At the r²SCAN level, rhombohedral Mg$_{7}$In$_{12}$Sn (R$\bar{3}$) shows a computed band gap of 0.00 eV.

At the r2SCAN with HSE06 band edges level, antisite Ag on the Ba sublattice in orthorhombic Ba$_{4}$AgAuO$_{6}$ (Cmcm) (Wyck. 8e, frac. coords 0.35 0 0, defect's lowest-energy growth limit) shows a formation energy at the VBM for charge state 0 of 1.86 eV, a formation energy at the VBM for charge state -1 of 2.52 eV, a formation energy at the VBM for charge state -2 of 5.00 eV and a formation energy at the VBM for charge state -3 of 7.07 eV.

At the r²SCAN level, monoclinic Sc$_{2}$Hf$_{2}$Zr$_{5}$ (C2/m) shows a second-order elastic constant C$_{44}$ of 26.1 GPa, a second-order elastic constant C$_{55}$ of 30.3 GPa, a second-order elastic constant C$_{66}$ of 39.0 GPa, a second-order elastic constant C$_{15}$ of 14.1 GPa, a second-order elastic constant C$_{25}$ of -13.9 GPa and a second-order elastic constant C$_{35}$ of -0.7 GPa.

At the HSE level, scheelite-type BaMoO$_{4}$ (I4$_{1}$/a) (uniaxial strain ∥ [100]: +2.4%) shows a computed band gap of 5.55 eV. Experiment gives unstrained BaMoO4 (scheelite, I41/a) an optical gap of 4.5 eV (powder, ball-milled 5 h at 500 rpm, crystallite size 24 nm, UV-Vis absorption).